First-principles data

Formula, Symmetry, Functional, Result
LiNaKI₃, P2₁/m, r2SCAN+rVV10, zz component of the K electric-field-gradient tensor in its principal axis system 0.90 ×10²¹ V/m²; (Vxx − Vyy)/Vzz at the K site 0.13; absolute value of the nuclear quadrupole coupling constant of potassium 1.31 MHz; frequency of the uppermost K NQR line 0.659 MHz; zz component of the Na electric-field-gradient tensor in its principal axis system 0.25 ×10²¹ V/m²; (Vxx − Vyy)/Vzz at the Na site 0.27
NbFeRbTe₃, P2₁/m, r2SCAN+rVV10, zz component of the Nb electric-field-gradient tensor in its principal axis system -4.59 ×10²¹ V/m²; (Vxx − Vyy)/Vzz at the Nb site 0.46; absolute value of the nuclear quadrupole coupling constant of niobium 35.5 MHz; frequency of the uppermost Nb NQR line 5.81 MHz
Sr2YMoO6, C2/m, r2SCAN+U, zz component of the Mo electric-field-gradient tensor in its principal axis system 7.16 ×10²¹ V/m²; (Vxx − Vyy)/Vzz at the Mo site 0.17; absolute value of the nuclear quadrupole coupling constant of molybdenum 3.81 MHz; frequency of the uppermost Mo NQR line 1.14 MHz
RhFe₃Zr₄, Pmmm, r2SCAN meta-GGA, zz component of the Rh electric-field-gradient tensor in its principal axis system 3.70 ×10²¹ V/m²; (Vxx − Vyy)/Vzz at the Rh site 0.27
CoNiCl₄, P2/m, r2SCAN+U+rVV10, zz component of the Ni electric-field-gradient tensor in its principal axis system -0.26 ×10²¹ V/m²; (Vxx − Vyy)/Vzz at the Ni site 0.48; absolute value of the nuclear quadrupole coupling constant of nickel 1.01 MHz; frequency of the uppermost Ni NQR line 0.526 MHz; zz component of the Co electric-field-gradient tensor in its principal axis system 9.32 ×10²¹ V/m²; (Vxx − Vyy)/Vzz at the Co site 0.20
Sc4CSe2, Cmmm, r2SCAN meta-GGA, zz component of the C electric-field-gradient tensor in its principal axis system -0.74 ×10²¹ V/m²; (Vxx − Vyy)/Vzz at the C site 0.24; zz component of the Se electric-field-gradient tensor in its principal axis system -1.58 ×10²¹ V/m²; (Vxx − Vyy)/Vzz at the Se site 0.61
Ga₃PdNa₃O₈, R-3m, r2SCAN meta-GGA, zz component of the Na electric-field-gradient tensor in its principal axis system -1.10 ×10²¹ V/m²; (Vxx − Vyy)/Vzz at the Na site 0.42; absolute value of the nuclear quadrupole coupling constant of sodium 2.78 MHz; frequency of the uppermost Na NQR line 1.43 MHz; zz component of the Ga electric-field-gradient tensor in its principal axis system 2.94 ×10²¹ V/m²; (Vxx − Vyy)/Vzz at the Ga site 0.12
Cs3Tl3HgBr8, R-3m, r2SCAN+rVV10, zz component of the Cs electric-field-gradient tensor in its principal axis system 5.96 ×10²¹ V/m²; (Vxx − Vyy)/Vzz at the Cs site 0.64; absolute value of the nuclear quadrupole coupling constant of cesium 0.495 MHz; frequency of the uppermost Cs NQR line 0.101 MHz; zz component of the Tl electric-field-gradient tensor in its principal axis system -6.34 ×10²¹ V/m²; (Vxx − Vyy)/Vzz at the Tl site 0.74
Sc4MgAgIn2, R-3m, r2SCAN meta-GGA, zz component of the In electric-field-gradient tensor in its principal axis system 0.09 ×10²¹ V/m²; (Vxx − Vyy)/Vzz at the In site 0.00; absolute value of the nuclear quadrupole coupling constant of indium 1.71 MHz; frequency of the uppermost In NQR line 0.284 MHz
CuPd₃As, P2₁/m, r2SCAN meta-GGA, zz component of the Cu electric-field-gradient tensor in its principal axis system 3.09 ×10²¹ V/m²; (Vxx − Vyy)/Vzz at the Cu site 0.26; absolute value of the nuclear quadrupole coupling constant of copper 16.4 MHz; frequency of the uppermost Cu NQR line 8.30 MHz; zz component of the As electric-field-gradient tensor in its principal axis system 7.58 ×10²¹ V/m²; (Vxx − Vyy)/Vzz at the As site 0.54
RuNi₅Cr₂, Immm, r2SCAN meta-GGA, zz component of the Ru electric-field-gradient tensor in its principal axis system 4.36 ×10²¹ V/m²; (Vxx − Vyy)/Vzz at the Ru site 0.33; absolute value of the nuclear quadrupole coupling constant of ruthenium 48.5 MHz; frequency of the uppermost Ru NQR line 14.3 MHz
GaCa₃Sb₃, Cmce, r2SCAN+rVV10, zz component of the Ga electric-field-gradient tensor in its principal axis system -2.01 ×10²¹ V/m²; (Vxx − Vyy)/Vzz at the Ga site 0.44; absolute value of the nuclear quadrupole coupling constant of gallium 8.32 MHz; frequency of the uppermost Ga NQR line 4.29 MHz